DFT results

r²SCAN+rVV10 run on PaS₆Tl₂Tm₂ (space group C2/m) (remark: 4f levels left out) finished: energy above the convex hull = 40 meV per atom, calculated density = 6.39 g/cc, net magnetic moment excluding 4f moments = 1 μB per formula unit, SOC-corrected formation energy = -1.718 eV atom⁻¹
r²SCAN run on AsSYZn (space group R3̄m) finished: energy above the convex hull = 72 meV per atom, energy of cohesion = 4.18 eV atom⁻¹, calculated density = 4.93 g/cc
r²SCAN+U run on Ba2LaCu2CoO7 (space group Pmmm) finished: energy above the convex hull = 18 meV per atom, calculated density = 6.52 g/cc
r²SCAN run on O₉PdV₃ (space group C2/c) finished: energy above the convex hull = 41 meV per atom, energy of cohesion = 5.42 eV atom⁻¹, calculated density = 3.35 g/cc
r²SCAN run on Ba₃Cl₂Dy₂O₅ (space group I4/mmm) (remark: 4f levels left out) finished: energy above the convex hull = 0.0 meV per atom, calculated density = 6.05 g/cc
r²SCAN+rVV10 run on K4CeBi3S8 (space group R-3m) finished: energy above the convex hull = 1 meV per atom, energy of cohesion = 3.77 eV atom⁻¹, calculated density = 4.52 g/cc
r²SCAN+U run on AtCuO₆Sr (space group P312) finished: energy above the convex hull = 88 meV per atom, calculated density = 5.87 g/cc, SOC-corrected formation energy = -0.998 eV atom⁻¹
r²SCAN run on OsSbAs (space group Pmn21) finished: energy above the convex hull = 22 meV per atom, energy of cohesion = 4.66 eV atom⁻¹, calculated density = 11.09 g/cc, SOC-corrected formation energy = -0.137 eV atom⁻¹
r²SCAN+rVV10 run on BeGdRbS₃ (space group Cmcm) finished: energy above the convex hull = 58 meV per atom, energy of cohesion = 4.82 eV atom⁻¹, calculated density = 3.91 g/cc
r²SCAN+rVV10 run on Cs3PbHg2Cl9 (space group P-3m1) finished: energy above the convex hull = 7 meV per atom, energy of cohesion = 2.86 eV atom⁻¹, calculated density = 4.70 g/cc, SOC-corrected formation energy = -1.584 eV atom⁻¹
r²SCAN+rVV10 run on Nb3Br7Cl (space group P3m1) finished: energy above the convex hull = 5 meV per atom, energy of cohesion = 4.09 eV atom⁻¹, calculated density = 5.20 g/cc
r²SCAN+U run on CdO₆PaPu (space group P4₂nm) finished: energy above the convex hull = 86 meV per atom, calculated density = 8.48 g/cc
r²SCAN+U run on BaO₃V (space group P1) finished: energy above the convex hull = 63 meV per atom, calculated density = 6.02 g/cc
r²SCAN+U run on EuFe₄Cm₃O₁₂ (space group Pm) finished: energy above the convex hull = 0.0 meV per atom, calculated density = 9.21 g/cc, total magnetic moment = 13 μB per formula unit, SOC-corrected formation energy = -2.659 eV atom⁻¹
r²SCAN+rVV10 run on C₈H₁₀F₃N₃O₄ (space group P1) finished: energy above the convex hull = 197 meV per atom, energy of cohesion = 4.72 eV atom⁻¹, calculated density = 1.76 g/cc
r²SCAN run on Na₂O₁₂Se₄Zn₃ (space group C2/c) finished: energy above the convex hull = 0.0 meV per atom, energy of cohesion = 3.73 eV atom⁻¹, calculated density = 4.18 g/cc